DFT results

PBEsol+DMFT gives Hf₃Ti₃CoSb₂ (space group P6̄2m) (constrained to the Hf₃Zr₃CoSb₂ lattice) an electronic specific-heat coefficient γ of 22.077 mJ/(mol K²).

PBEsol+DMFT predicts that TaNb₂Au₆ (space group R3̄m) has an electronic specific-heat coefficient γ of 6.822 mJ/(mol K²).

PBEsol+DMFT predicts that NbCo₂Ni (space group R3̄m) has an electronic specific-heat coefficient γ of 14.156 mJ/(mol K²).

PBEsol+DMFT predicts that Hf₃Fe (space group Cmcm) (+2% equibiaxial strain in (001)) has an electronic specific-heat coefficient γ of 11.240 mJ/(mol K²).

PBEsol+DMFT gives ScRh4 (space group I4/m) an electronic specific-heat coefficient γ of 15.900 mJ/(mol K²).

PBEsol+DMFT predicts that NbAlN₂ (space group I4₁/amd) has an electronic specific-heat coefficient γ of 2.420 mJ/(mol K²).

PBEsol+DMFT gives TaNbCN (space group P63mc) an electronic specific-heat coefficient γ of 2.656 mJ/(mol K²).

PBEsol+DMFT predicts that VReNbS₆ (space group Cm) has an electronic specific-heat coefficient γ of 15.696 mJ/(mol K²).

PBEsol+DMFT predicts that TiTe2 (space group P63mc) has an electronic specific-heat coefficient γ of 4.638 mJ/(mol K²).

PBEsol+DMFT gives Pd8Al (space group I4/mmm) an electronic specific-heat coefficient γ of 23.715 mJ/(mol K²).

PBEsol+DMFT gives LaCo₂Ga₂B (space group P4/mmm) (+2.25% [100]/[001] shear strain) an electronic specific-heat coefficient γ of 31.584 mJ/(mol K²).

PBEsol+DMFT gives LiFeN (space group Pmn2₁) an electronic specific-heat coefficient γ of 9.504 mJ/(mol K²).

PBEsol+DMFT predicts that Mn2Fe (space group C2/m) has an electronic specific-heat coefficient γ of 11.826 mJ/(mol K²).

PBEsol+DMFT predicts that MoVP (space group P6̄2m) has an electronic specific-heat coefficient γ of 7.200 mJ/(mol K²).

PBEsol+DMFT predicts that the (001) surface of Co₂Ge (dicobalt germanide) (space group P4/nmm) (thickness t = 11.7 Å) has an electronic specific-heat coefficient γ of 33.81 mJ/(mol K²).

PBEsol+DMFT gives a (112̄0)-oriented Hf₂VCN₂ surface (space group P3m1) (thickness t = 6.3 Å) an electronic specific-heat coefficient γ of 7.476 mJ/(mol K²).